Computed values

Calculations on Cs3AgTe2 in Cmcm (element: Cs) with DFT (PBEsol) yield a lowest frequency by PBEsol among the optical phonons at the zone's centre and the waves that double the cell of -15 cm⁻¹.